Simulation summary

r2SCAN meta-GGA run on Fe₂NiIr (Cmmm) finished: density of states at the Fermi energy including spin-orbit interaction = 0.62 per eV per atom, cohesive energy Ec including the spin-orbit interaction = 5.14 eV per atom
r2SCAN meta-GGA run on Sc3C2Sb (P63/mmc) finished: density of states at the Fermi energy including spin-orbit interaction = 0.53 per eV per atom
r2SCAN meta-GGA run on BiMg₂O₄ (C2/m) finished: density of states at the Fermi energy including spin-orbit interaction = 0.17 per eV per atom
r2SCAN+rVV10 run on Ca₈Sb₅S (I4̄) finished: density of states at the Fermi energy including spin-orbit interaction = 0.40 per eV per atom
r2SCAN+rVV10 run on MgInSn2Se5 (Cmc21) finished: density of states at the Fermi energy including spin-orbit interaction = 0.17 per eV per atom
r2SCAN meta-GGA run on Hf₂NiIr (P2₁/m) finished: density of states at the Fermi energy including spin-orbit interaction = 0.65 per eV per atom, cohesive energy Ec including the spin-orbit interaction = 6.53 eV per atom
r2SCAN meta-GGA run on HfMoCr₄ (F4̄3m) finished: density of states at the Fermi energy including spin-orbit interaction = 0.88 per eV per atom
r2SCAN+rVV10 run on CaSn₂Te₄ (Cmcm) finished: density of states at the Fermi energy including spin-orbit interaction = 0.06 per eV per atom
r2SCAN meta-GGA run on CoRhSn₄ (I4/mcm) finished: density of states at the Fermi energy including spin-orbit interaction = 0.36 per eV per atom
r2SCAN meta-GGA run on Mg₄Au₂In₅ (P2/m) finished: density of states at the Fermi energy including spin-orbit interaction = 0.31 per eV per atom
r2SCAN meta-GGA run on TiPtIn (P6̄2m) finished: density of states at the Fermi energy including spin-orbit interaction = 0.23 per eV per atom
r2SCAN meta-GGA run on NiPt₅Al₂ (Pbam) finished: density of states at the Fermi energy including spin-orbit interaction = 0.48 per eV per atom, cohesive energy Ec including the spin-orbit interaction = 5.38 eV per atom
r2SCAN meta-GGA run on Sr2PtGe (P21/m) finished: density of states at the Fermi energy including spin-orbit interaction = 0.25 per eV per atom
r2SCAN meta-GGA run on MgMnPtO6 (P-31c) finished: density of states at the Fermi energy including spin-orbit interaction = 0.44 per eV per atom, cohesive energy Ec including the spin-orbit interaction = 4.39 eV per atom
r2SCAN meta-GGA run on Ca₃Pt₅Ga₆ (Pmmn) finished: density of states at the Fermi energy including spin-orbit interaction = 0.44 per eV per atom
r2SCAN meta-GGA run on Ba3PbRhO6 (R-3c) finished: density of states at the Fermi energy including spin-orbit interaction = 0.32 per eV per atom
r2SCAN meta-GGA run on Hf₅Co₄Zn (P4/mmm) finished: density of states at the Fermi energy including spin-orbit interaction = 0.39 per eV per atom, cohesive energy Ec including the spin-orbit interaction = 5.39 eV per atom
r2SCAN meta-GGA run on NpAsS (P2₁/m) finished: density of states at the Fermi energy including spin-orbit interaction = 0.15 per eV per atom
r2SCAN meta-GGA run on Zr₅VSb₂ (I4/mcm) finished: density of states at the Fermi energy including spin-orbit interaction = 0.86 per eV per atom
r2SCAN meta-GGA run on Ce₃Mg₂Pt₃Ga (Amm2) finished: density of states at the Fermi energy including spin-orbit interaction = 1.44 per eV per atom
r2SCAN meta-GGA run on Ti₈WSn₂ (Immm) finished: density of states at the Fermi energy including spin-orbit interaction = 0.74 per eV per atom
r2SCAN meta-GGA run on Ca₂PtAl₃ (R3̄m) finished: density of states at the Fermi energy including spin-orbit interaction = 0.43 per eV per atom, cohesive energy Ec including the spin-orbit interaction = 4.02 eV per atom
r2SCAN meta-GGA run on D022 hafnium trialuminide (I4/mmm) finished: density of states at the Fermi energy including spin-orbit interaction = 0.29 per eV per atom, cohesive energy Ec including the spin-orbit interaction = 4.63 eV per atom
r2SCAN meta-GGA run on Nb₂V₄W₃ (P3̄m1) finished: density of states at the Fermi energy including spin-orbit interaction = 1.17 per eV per atom, cohesive energy Ec including the spin-orbit interaction = 6.02 eV per atom